Computed values

Within r2SCAN meta-GGA, tetragonal CaY3Ru2 (space group #123) is found to have an unscreened plasma energy of the conduction electrons of 3.85 eV, a minimum unscreened ħω_p over polarizations of 3.43 eV, an energy of the lowest-lying plasmon of 11.35 eV, a plasmonic quality factor −ε_1/ε_2 at 633 nm of 0.30, a solar absorptance of an opaque sample of 44 % and a luminous transmittance of a 10 nm thick film of 37 %.
Within r²SCAN+rVV10, a neutral aluminum vacancy (V(Al)) (next to 1 As and 3 P) in monoclinic ordered In0.5Al0.5P0.75As0.25 (space group #8) (32-atom host supercell, chemical potentials taken from the elemental phases) (remark: doubtful: it includes the strain energy of another functional's geometry) is found to have a formation energy E_f of 3.85 eV.
Within HSE06 hybrid DFT, In2GeTe (space group I-42d) is found to have a theoretical electronic band gap of 0.49 eV.
Within r²SCAN with HSE06 band edges, nitrogen replacing oxygen (N(O)) in 9R-barium metasilicate (9e (0.5, 0, 0)) is found to have a (+/0) CTL above the VBM of 1.10 eV, a (+/0) CTL below the CBM of 4.21 eV, a (0/-) CTL above the VBM of 1.80 eV and a (0/-) CTL below the CBM of 3.51 eV.